First-principles data

ScRu2Si2 (No. 139)
functional: PBEsol, at 300 K with vibrations
PBEsol volume at room temperature including vibrational effects: 15.60 Å^3/atom